Task: estimate the r2SCAN result for Y<sub>7</sub>AsS<sub>5</sub> (No. 63).
Answer: magnetic moment per atom 0.05 μB/atom

Q: What does r2SCAN give for NpAu<sub>2</sub>Si<sub>2</sub> (No. 139)?
A: The magnetic moment per atom is 0.00 μB/atom.

Task: estimate the r2SCAN result for GdMnRuGe<sub>2</sub> (No. 119) (biaxially strained by +3% in the (001) plane, cell otherwise fixed).
Answer: magnetic moment per atom 0.86 μB/atom

Q: What does r2SCAN give for Nb<sub>2</sub>MnPd (No. 123)?
A: The magnetic moment per atom is 0.00 μB/atom.